Task: estimate the r2SCAN result for ZrPdBaS₃ (space group #11).
Answer: unit cell volume 268.6 Å³, number of formula units Z 2 and volume per atom 22.38 Å³

Q: What does HSE06 give for Rb3InS3 (space group C2/m)?
A: The unit cell volume is 968.2 Å³, the number of atoms in the cell is 28 and the volume per atom is 34.58 Å³.